- NiHf2N2 (No. 139): r2SCAN volume per atom 11.7 A^3/atom